Within DFT-HSE06, Li2Ga2O7B2 (P2_1/m) is found to have a V/N of 12.1 Å³ per atom.